First-principles data

| Compound | Symmetry | System | Theory | Remark | Result |
|---|---|---|---|---|---|
| CoFeGe₄ | #65 | - | r2SCAN meta-GGA | - | orbital-resolved DOS at E_F for Fe 3d (eV⁻¹ per Fe atom) 0.45; orbital-resolved DOS at E_F for Co 3d (eV⁻¹ per Co atom) 0.21; orbital-resolved DOS at E_F for Ge 4s (eV⁻¹ per Ge atom) 0.018; orbital-resolved DOS at E_F for Ge 4p (eV⁻¹ per Ge atom) 0.11 |
| TiBaO₃ | #38 | free holes | HSE06 + SOC | - | S at carrier concentration 1e+18 cm⁻³ and T = 300 K 700 μV K⁻¹; S at carrier concentration 1e+19 cm⁻³ and T = 300 K 502 μV K⁻¹; S at carrier concentration 1e+20 cm⁻³ and T = 300 K 307 μV K⁻¹; S at carrier concentration 1e+21 cm⁻³ and T = 300 K 126 μV K⁻¹ |
| 2H-AlCuO₂ | #194 | Al_Cu, optimal growth conditions for forming the defect | r2SCAN with HSE06 band edges | - | formation energy at the VBM for charge state 0 5.50 eV; formation energy at the VBM for charge state -1 8.59 eV; formation energy at the VBM for charge state -2 12.11 eV |
| SiH4 | I-43m | -2.4% biaxial strain in the (111) plane, other dimensions held | r2SCAN+rVV10 | doubtful | effective mass of electrons 0.78 m_e |
| amorphous 78.9TiO₂·11.4Nb₂O₅·6.9SiO₂·2.9La₂O₃ | - | - | r2SCAN+rVV10 | a learned potential made the glass | harmonic c_V at 500 K 0.717 J/(g K); harmonic c_V at 600 K 0.745 J/(g K) |
| HfFe₂SrO₆ | #187 | - | rMS-RPBEl | - | magnetic moment 1.0 μB/atom |
| (101) RuHoSi surface | #62 | top layer Ho, then HoSi | r2SCAN meta-GGA | - | work function 3.0 eV |
| Cu₂Cs₃Br₅ | #62 | - | r2SCAN+rVV10 | - | Cs 5p PDOS per atom integrated over occupied states 6.0; band center ε_5p − E_VBM of occupied Cs states -8.28 eV; Cu 3d PDOS per atom integrated over occupied states 9.9; band center ε_3d − E_VBM of occupied Cu states -0.95 eV; Br 4p PDOS per atom integrated over occupied states 5.7; band center ε_4p − E_VBM of occupied Br states -3.01 eV |
| TcCs₄SiS₆ | #1 | - | r2SCAN+rVV10 | - | m_e* (DOS) 5.0 m_e; N_c at 300 K 2.8e+20 per cm³; energy offset of the next same-spin conduction band 0.01 eV; hole mass 27 m_e; density-of-states mass m_d* for holes 11 m_e; N_v at 300 K 8.8e+20 per cm³ |
| Ga₆RhY₂ | #164 | - | r2SCAN meta-GGA | - | spectral width of the indefinite-permittivity range 0.00 eV; average interband contribution to Im(ε) in the 800–2500 nm range 44 |
| PbSr₃Br₈ | #21 | - | r2SCAN+rVV10 | - | mean atomic volume 40 Å^3/atom |
| ReZnSr₂O₆ | #87 | - | r2SCAN meta-GGA | - | real part ε_1 of the complex permittivity for 633 nm light 5.3; optical dielectric constant (imaginary part, 633 nm) 0.01 |
| Th₂BiN₂ | #139 | - | r2SCAN meta-GGA | - | orbital-resolved DOS at E_F for Bi 6s (eV⁻¹ per Bi atom) 0.010; orbital-resolved DOS at E_F for Bi 6p (eV⁻¹ per Bi atom) 0.52; orbital-resolved DOS at E_F for Th 6d (eV⁻¹ per Th atom) 0.045; orbital-resolved DOS at E_F for Th 5f (eV⁻¹ per Th atom) 0.039; orbital-resolved DOS at E_F for N 2p (eV⁻¹ per N atom) 0.024 |
| CuLaGeN | #129 | - | r2SCAN meta-GGA | - | V_zz(La) -5.82 ×10²¹ V/m²; La quadrupolar asymmetry parameter η_Q 0.00; magnitude of e²qQ/h at the La site 29.0 MHz; highest nuclear quadrupole resonance frequency of lanthanum 6.22 MHz; V_zz(Cu) -1.37 ×10²¹ V/m²; Cu quadrupolar asymmetry parameter η_Q 0.00 |
| Sc₂SiS | #166 | - | r2SCAN meta-GGA | - | density of electronic states g(E) within roughly 0.2 eV on either side of the Fermi level 0.256 states/eV per atom; mean Fermi speed 4.929 10⁵ m/s |
| Na₂Po₅ | #12 | - | r2SCAN+rVV10 | - | Drude plasma energy ħΩ_p 3.70 eV; RMS Fermi velocity 6.57 ×10⁵ m/s; ρ_0λ product 27.3 ×10⁻¹⁶ Ω m²; smallest principal plasma frequency 1.73 eV; maximum Drude plasma frequency 5.68 eV; resistivity × MFP along the best axis 13.4 ×10⁻¹⁶ Ω m² |
| Sc₂TlKS₄ | #187 | - | r2SCAN meta-GGA | - | avg. Bader vol. (K) 20.5 Å3; avg. Bader vol. (Tl) 28.0 Å3; avg. Bader vol. (Sc) 10.2 Å3; avg. Bader vol. (S) 29.0 Å3 |
| CsVO(PO4) | P212121 | - | r2SCAN+U and HSE06 | - | wavenumber ν̃ of the most intense IR line 1067 cm⁻¹; integrated IR intensity (strongest peak) 987 km/mol; total IR intensity 5058 km/mol; highest infrared-active longitudinal optical mode frequency 1169 cm⁻¹ |
| monoclinic TaS3 | P21/m | (10-1) surface, ending in S over 2 S | r2SCAN+rVV10 | - | E_cleav 24.2 meV/Å^2; direction-averaged surface stress (tensile positive) 0.1 N/m |
| V₅Te₈ | #12 | - | r2SCAN+rVV10 | - | V 3d PDOS per atom integrated over occupied states 3.9; V 3d-band center vs. E_F (occupied states) -1.70 eV; Te 5s PDOS per atom integrated over occupied states 1.8; Te 5s-band center vs. E_F (occupied states) -11.30 eV; Te 5p PDOS per atom integrated over occupied states 4.4; Te 5p-band center vs. E_F (occupied states) -2.97 eV |
| PtCs₂Br₄ | #123 | - | r2SCAN+rVV10 | - | calculated electronic band gap 1.9 eV |
| Ir₃Mg₂Si | #65 | - | r2SCAN meta-GGA | - | Ir 5d PDOS per atom integrated over occupied states 8.4; Ir 5d-band center vs. E_F (occupied states) -2.91 eV; Si 3p PDOS per atom integrated over occupied states 2.9; Si 3p-band center vs. E_F (occupied states) -5.13 eV |
| C13H15NOS2 | P21 | - | r2SCAN+rVV10 | - | hole eff. mass (b direction) 29 m_e |
| Cr (110)/1L-α-In₂Se₃ (octahedral In down) contact | - | - | r2SCAN+rVV10 | the sheet didn't stay whole | unrelaxed work of adhesion 5.86 J m⁻²; interlayer spacing at the contact 1.85 Å; contact work function 5.01 eV; vacuum level change (sheet-covered minus bare surface) -0.367 eV |
| SnCrPdO₆ | #102 | - | r2SCAN and PBEsol+U | - | maximum longitudinal piezoelectric coefficient e_33* 0.45 C/m²; maximum longitudinal piezoelectric strain coefficient 2.4 pC/N; maximum piezoelectric strain constant in shear 6.2 pC/N; magnitude of the hydrostatic piezoelectric coefficient d_h 0.2 pC/N; longitudinal g_max 10.9 mV m/N; highest thickness coupling coefficient k_t² 0.3 % |
| LiNa₂PSe₄ | #82 | - | DFT-LDA | - | effective mass of electrons 0.73 m_e |
| (010) InCuY₄ surface | #11 | 3.5 Å thick film | HSE06 hybrid DFT | doubtful: the gap is so narrow that the bands may be crossed or inverted | calculated E_g (direct) 0.064 eV |
| Li (110)/Mo₃Te₄ (101̄1) interface | - | - | r2SCAN+rVV10 | - | work of separation 1.78 J m⁻²; shortest interatomic distance across the interface 2.55 Å; ΔΦ (Li relative to Mo₃Te₄) -1.74 eV |
| Gd3Y13O24 | C2 | - | r2SCAN and HSE06 | - | ε_s 13 |
| VPt4Pd2 | C2/m | (001) surface, 12.2 Å film | DFT (PBEsol) | - | surface formation energy 2.2 J m⁻² |
| SrZn2N2 | P-3m1 | holes | HSE06 + SOC | - | S at carrier concentration 1e+18 cm⁻³ and T = 300 K 543 μV K⁻¹; S at carrier concentration 1e+19 cm⁻³ and T = 300 K 347 μV K⁻¹; S at carrier concentration 1e+20 cm⁻³ and T = 300 K 167 μV K⁻¹; S at carrier concentration 1e+21 cm⁻³ and T = 300 K 62 μV K⁻¹ |
| Hg4Te2SeS | I-42m | - | HSE06 + SOC | - | S (undoped, 300 K) -44 μV K⁻¹; S (undoped, 600 K) -54 μV K⁻¹; S (undoped, 900 K) -51 μV K⁻¹ |